Simulation summary

| Crystal | Functional | Interface energy [J/m²] |
|---|---|---|
| Sc5Si3/Si(111), with interfacial Ga | r2SCAN | 0.65 |
| Y3Ge5 on InAlP2(001) | r2SCAN | -0.29 |
| Y/Si(100) | r2SCAN | -2.05 |
| La2Ni3/4H-SiC(0001) | r2SCAN | 0.99 |
| AuZn on Ga2AsP(110) | r2SCAN | 0.74 |
| NiSi/Si(100), with interfacial Al | r2SCAN | 1.26 |
| HfPd3/GaN(0001) | r2SCAN | 1.60 |
| V5Si3 on GaSb(001) | r2SCAN | 1.48 |